Computed values

We ran HSE06 + SOC on electrons in the conduction band of O6Sc3Y in P2_1/m, No. 11 and found that its thermoelectric power at 600 K and a carrier density of 1e+18 cm⁻³ is -581 uV/K, its thermoelectric power at 600 K and a carrier density of 1e+19 cm⁻³ is -384 uV/K, its thermoelectric power at 600 K and a carrier density of 1e+20 cm⁻³ is -194 uV/K and its thermoelectric power at 600 K and a carrier density of 1e+21 cm⁻³ is -44 uV/K.
We ran r2SCAN + SOC on holes in the valence band of Ba3O7Sr4 in Immm, No. 71 and found that its thermoelectric power at 600 K and a carrier density of 1e+18 cm⁻³ is 760 uV/K, its thermoelectric power at 600 K and a carrier density of 1e+19 cm⁻³ is 562 uV/K, its thermoelectric power at 600 K and a carrier density of 1e+20 cm⁻³ is 368 uV/K and its thermoelectric power at 600 K and a carrier density of 1e+21 cm⁻³ is 196 uV/K.